DFT results

* YAu$_{2}$Zn$_{5}$ (space group Immm): PET-OMAD-S (machine-learned potential) modulus of rigidity (Hill average) 29.58 GPa, isotropic Young's modulus in the Voigt–Reuss–Hill (VRH) scheme 80.46 GPa, Poisson's ratio (Voigt–Reuss–Hill average) 0.360, isotropic aggregate V$_{P}$ 3.721 km/s, speed of sound (shear waves, polycrystal) 1.741 km/s, Debye temperature derived from elastic moduli 226.0 K
* F-43m GaSb(100) on F-43m CuI(100), fit 2: r²SCAN+rVV10 with dielectric-dependent hybrid r²SCAN band edges (remark: not checked against measurements) valence-band edge of the film above that of the substrate 0.59 eV, conduction-band edge of the film above that of the substrate -1.77 eV
* AgNiSe$_{2}$ (space group R$\bar{3}$m): r2SCAN meta-GGA bare plasma frequency ω$_{pl}$ 4.34 eV, Fermi velocity v$_{F}$ (rms) 6.69 ×10⁵ m/s, interconnect figure of merit ρλ 19.2 ×10⁻¹⁶ Ω m², ħω_p,min 4.01 eV, Drude plasma energy (maximum over directions) 4.49 eV, ρλ product along the best axis 17.8 ×10⁻¹⁶ Ω m²
* Al$_{0.0625}$Ga$_{0.9375}$As$_{0.3125}$P$_{0.6875}$/AlAs$_{1-x}$P$_{x}$ (x = 0.6875) heterojunction, (001) orientation, at the in-plane lattice constant of GaP: HSE06 + SOC conduction-band edge of the second layer above that of the first layer -0.553 eV, valence-band edge of the first layer above that of the second layer 0.551 eV, calculated band gap E$_{g}$ of the first layer 1.945 eV, calculated band gap E$_{g}$ of the second layer 1.942 eV
* w-AlN, -2.4% (10$\bar{1}$0) biaxial strain: HSE06 hybrid DFT calculated smallest direct gap 5.812 eV; vs experimental value: unstrained AlN (2H, P63mc): band gap = 6.2 eV (direct)
* α2-Au$_{3}$Zn: r2SCAN meta-GGA reflectance (λ = 450 nm) 59 %, reflectance (λ = 550 nm) 65 %, reflectance (λ = 633 nm) 81 %, reflectance (λ = 650 nm) 83 %
* KMgBi (space group P4/nmm): r²SCAN+rVV10 bulk elastic modulus 24 GPa
* PtAg$_{3}$Au$_{12}$ (space group P4/mmm): r2SCAN meta-GGA formation energy per atom 0.0 eV per atom
* Y(OH)$_{2}$I (space group P2$_{1}$/m): r²SCAN+rVV10 effective mass of electrons 1.40 mₑ
* Hf3ZrS8 (space group R-3m), electrons: r²SCAN + SOC (remark: The undoped crystal's own electrons and holes change the coefficient by 10 μV/K or more up to 10¹⁸ per cm³ at 900 K, and the second set's often at heavier doping and lower temperature too. Those values hang on the gap, and on giving electrons and holes the same relaxation time. r2SCAN usually makes a gap too narrow. HSE06 gives these bands a gap of 1.69 eV) thermoelectric power at room temperature and a carrier density of 1e+18 cm⁻³ -536 uV/K, thermoelectric power at room temperature and a carrier density of 1e+19 cm⁻³ -340 uV/K, thermoelectric power at room temperature and a carrier density of 1e+20 cm⁻³ -164 uV/K, thermoelectric power at room temperature and a carrier density of 1e+21 cm⁻³ -49 uV/K
* LiSrN (space group P4$_{2}$/mmc): r2SCAN meta-GGA B/G 1.98, v$_{l}$ 5.40 km/s, transverse speed of sound 2.97 km/s, average sound velocity 3.31 km/s, θ$_{Debye}$ 376 K, lower limit of lattice thermal conductivity 0.92 W/(m·K)
* Ga7Al3 (space group P-1): r2SCAN meta-GGA bulk elastic modulus 64 GPa
* C$_{10}$H$_{12}$P$_{2}$O$_{4}$ (space group P$\bar{1}$), under 2 GPa: rVV10 cell volume per atom 9 Å³/atom
* Ba$_{3}$Sr$_{2}$CaTe$_{6}$ (space group C2/m): r²SCAN+rVV10 shifted to the HSE06 gap n$_{b}$(589 nm) 2.55, real part of the refractive index at 589 nm with the electric field 49° off the a axis 2.55, 589 nm refractive index for polarization 36° off the c-axis 2.56
* Y$_{2}$Zn$_{5}$Ga$_{3}$ (space group P$\bar{4}$m2): r2SCAN meta-GGA (remark: metallic, and in good metals electrons carry most of the heat) B/G 2.06, v$_{l}$ 4.62 km/s, transverse speed of sound 2.51 km/s, average sound velocity 2.80 km/s, θ$_{Debye}$ 319 K, lower limit of lattice thermal conductivity 0.78 W/(m·K)
* Ba$_{13}$Sn$_{8}$Si$_{6}$As$_{22}$ (space group I$\bar{4}$2m), vacant As site, 8i site at (0.17, 0.17, 0.97): r²SCAN+rVV10 with HSE06 band edges E(-/+) - E$_{VBM}$ 0.84 eV, E$_{CBM}$ - E(-/+) 0.34 eV